{"formula": "triclinic BaN4", "sg": "P-1", "xc": "DFT (r2SCAN)", "interband contribution to ε2 at 0.5 eV": 37, "interband contribution to ε2 at 0.75 eV": 25, "interband contribution to ε2 at 1 eV": 14, "interband contribution to ε2 at 1.25 eV": 9.0, "interband contribution to ε2 at 1.5 eV": 4.9, "interband contribution to ε2 at 2 eV": 3.3}
{"formula": "tetragonal B2SeS2", "sg": "I4_1md", "case": "(110) facet, terminated by BS over Se", "xc": "DFT (r2SCAN)", "scalar surface stress ½ Tr f (positive if tensile) [N/m]": -0.9}
{"formula": "monoclinic CuRh(SO4)2", "sg": "C2/m", "xc": "DFT (r2SCAN)", "O 2p PDOS per atom integrated over occupied states": 4.6, "occupied O 2p band centre relative to EF [eV]": -5.82}
{"formula": "CeBi2MnO6", "sg": "R3", "xc": "r²SCAN+U", "net spin moment [μB/atom]": 0.50}
{"formula": "monoclinic ScTi3Mn8", "sg": "Cm", "xc": "r²SCAN+DMFT at 600 K with a fixed double counting", "relative DMFT spectral weight of the magnetic ions at the poorer gap edge (taken as 0 for no gap or a gap set by a wide band) [%]": 0.00}
{"formula": "cubic VFeCoSn", "sg": "F-43m", "xc": "r²SCAN+SOC", "V orbital moment for magnetization along the a axis [μB]": -0.014, "Fe orbital moment for magnetization along the a axis [μB]": 0.025, "Co orbital moment for magnetization along the a axis [μB]": 0.041}
{"formula": "chalcopyrite zinc silicon diarsenide", "case": "(110) facet", "xc": "the study of adsorption in HSE06+D4 (starting from r²SCAN's structures)", "E_ads of CO (HSE06+D4) [eV]": -0.49}
{"formula": "trigonal MgSbTe", "sg": "P3m1", "xc": "r²SCAN+rVV10", "E_f [eV per atom]": -0.67}